{"formula": "Ag7SeS3", "sg": "Cm, no. 8", "xc": "r2SCAN meta-GGA", "unit-cell volume [Å³]": 455.0, "number of atoms in the cell": 22}
{"formula": "Ba7Ti2Nb4O21", "sg": "R-3m", "xc": "r2SCAN meta-GGA", "conventional cell volume (hexagonal axes, 102 atoms) [Å³]": 1432}
{"formula": "Cd5HgS3Te3", "sg": "Cm, no. 8", "xc": "MACE-MPA-0 (machine-learned potential)", "cell volume V [Å³]": 749.6, "number of atoms in the cell": 24, "volume per atom [Å³]": 31.23}
{"formula": "CrMoC2", "sg": "R-3m", "xc": "GGA-PBE", "volume of the unit cell (hexagonal axes, 12 atoms) [Å³]": 115.3}
{"formula": "GaAlAs2", "sg": "P3m1, no. 156", "xc": "SCAN", "unit-cell volume [Å³]": 91.13, "number of atoms in the cell": 4, "volume per atom [Å³]": 22.78}
{"formula": "Cs2NaTaSe4", "sg": "I-42m, no. 121", "xc": "TM", "unit cell volume [Å³]": 542.2, "number of formula units Z": 2, "volume per atom [Å³]": 33.89}
{"formula": "In2Ga3AlSb6", "sg": "P3m1, no. 156", "xc": "PET-MAD-S 1.6 (machine-learned potential)", "cell volume V [Å³]": 372.0, "number of atoms in the cell": 12, "volume per atom [Å³]": 31.00}
{"formula": "La4SbSe3", "sg": "I4/mmm, no. 139", "xc": "r2SCAN+rVV10", "volume of the conventional unit cell (Z = 2) [Å³]": 477.9}
{"formula": "stannite Ag2CdSnS4", "xc": "r2SCAN+rVV10", "volume of the unit cell (16 atoms) [Å³]": 386.9}
{"formula": "C14H20CuF12N2O2", "sg": "P2/c", "xc": "r2SCAN+D3(BJ)-ATM", "volume of the conventional unit cell [Å³]": 986.4, "number of formula units Z": 2}
{"formula": "MgGeAs2", "sg": "I-42d, no. 122", "xc": "MACE-MPA-0 (machine-learned potential)", "conventional cell volume (16 atoms) [Å³]": 410.2}
{"formula": "MoRu2Al", "sg": "Fm-3m", "xc": "PET-OMat-S (machine-learned potential)", "volume of the conventional unit cell [Å³]": 228.0, "number of formula units Z": 4}
{"formula": "Cs3PdH3", "sg": "P4/mmm, no. 123", "xc": "r2SCAN meta-GGA", "unit cell volume [Å³]": 202.1, "number of atoms in the cell": 7, "volume per atom [Å³]": 28.87}
{"formula": "TaAu", "sg": "P4/mmm, no. 123", "xc": "rMS-RPBEl", "volume of the unit cell [Å³]": 34.17, "number of formula units Z": 1}
{"formula": "Mo3Cr13", "sg": "Amm2, no. 38", "xc": "r2SCAN meta-GGA", "cell volume (32 atoms) [Å³]": 431.4}
{"formula": "rock salt MnTe", "xc": "r2SCAN meta-GGA", "cell volume [Å³]": 197.8, "number of formula units Z": 4}